DFT results

BiMgO2F [P4mm] by DFT-r2SCAN -> mean atoms-in-molecules (AIM) charge on Bi 1.93 e, mean atoms-in-molecules (AIM) charge on Mg 1.76 e, mean atoms-in-molecules (AIM) charge on O -1.40 e, mean atoms-in-molecules (AIM) charge on F -0.90 e
HNaO [Pbcm, No. 57] by DFT-r2SCAN -> mean atoms-in-molecules (AIM) charge on Na 0.87 e, mean atoms-in-molecules (AIM) charge on O -1.38 e, mean atoms-in-molecules (AIM) charge on H 0.51 e